DFT results

Task: estimate the r2SCAN with HSE06 band edges result for interstitial N in Al3O3N (R-3m) (remark: further charges may be stable).
Answer: (+3/+2) thermodynamic transition level above the valence band edge 0.38 eV, (+3/+2) thermodynamic transition level below the conduction band edge 5.48 eV, (+2/+1) thermodynamic transition level above the valence band edge 1.14 eV, (+2/+1) thermodynamic transition level below the conduction band edge 4.72 eV, (+1/0) thermodynamic transition level above the valence band edge 2.51 eV and donor ionization energy (+1/0) 3.34 eV

Q: What does HSE06 give for a chlorine interstitial in glassy Y2O3 (mean value for the sites sampled) (remark: this method failed its lab check; a learned potential made the glass)?
A: The (+1/-1) thermodynamic transition level above the valence band edge is 1.40 eV and the (+1/-1) thermodynamic transition level below the conduction band edge is 3.80 eV.

Q: What does HSE06 give for a missing oxygen atom in tetragonal PZT 25/75 (Pb4ZrTi3O12) (No. 107) (4b (0, 0.5, 0.07)) (remark: further charges may be stable)?
A: The (+2/0) thermodynamic transition level above the valence band edge is 2.81 eV and the (+2/0) thermodynamic transition level below the conduction band edge is 0.52 eV.

Q: What does HSE06 give for a phosphorus substitutional on selenium in 2H-tungsten(IV) selenide (No. 194)?
A: The acceptor ionization energy (0/-1) is 0.15 eV and the (0/-1) thermodynamic transition level below the conduction band edge is 1.30 eV.

Task: estimate the r2SCAN with HSE06 band edges result for a missing silicon atom in orthorhombic disilicon dinitride oxide (Si2ON2) (No. 36) (remark: further charges may be stable).
Answer: (-3/-4) thermodynamic transition level above the valence band edge 4.43 eV and (-3/-4) thermodynamic transition level below the conduction band edge 2.17 eV

Q: What does r2SCAN+rVV10 with HSE06 band edges give for a magnesium substitutional on dysprosium in rhombohedral TlDySe2 (No. 166) (remark: 4f levels left out)?
A: The acceptor ionization energy (0/-1) is 0.01 eV and the (0/-1) thermodynamic transition level below the conduction band edge is 1.69 eV.

Task: estimate the HSE06 result for an iron substitutional on zinc in orthorhombic Cd2ZnSe2S (No. 36).
Answer: (+1/0) thermodynamic transition level above the valence band edge 0.51 eV and donor ionization energy (+1/0) 1.51 eV

Task: estimate the DD-RSH-CAM result for a hydrogen interstitial in tetragonal bismuth(III) oxychloride.
Answer: (+1/-1) thermodynamic transition level above the valence band edge 3.81 eV and (+1/-1) thermodynamic transition level below the conduction band edge 0.25 eV